According to r2SCAN meta-GGA, AlF₅Tl₂ (100) (Cmcm) (terminated by a half layer of Tl over F) has a mean tensile surface stress (τ11 + τ22)/2 of 0.3 N/m.
At the r2SCAN meta-GGA level, Cu₃Mn (116) (I4/mmm) shows a work function of 4.4 eV.
At the HSE06 hybrid DFT level, Ga₂In₃Sn₂ (C2/m) shows a computed energy gap of 0.0 eV.
At the r2SCAN meta-GGA level, F₅NaORb₂Sn (I4mm) shows an electron effective mass in the ab plane of 0.61 m_0 and an electron effective mass along c of 0.54 m_0.
At the r2SCAN meta-GGA level, PdPt6Cu (P4/mmm) shows a bulk modulus B of 249 GPa.
According to r2SCAN meta-GGA, Cd₃KNaO₄ (Cm) has an average volume per atom of 17 Å^3/atom.
According to r2SCAN meta-GGA, Mg₃Se₂Te₃Zn₂ (R3m) (ε_biax = +3% in the (101̄0) plane, all other strains zero) has a strain-induced change in total energy of 16.34 meV/atom and an average in-plane stress (σxx + σyy)/2 (tensile > 0) of 2.832 GPa.
At the r2SCAN meta-GGA level, AuO₃Sb (C2/m) shows an average volume per atom of 15 Å^3/atom.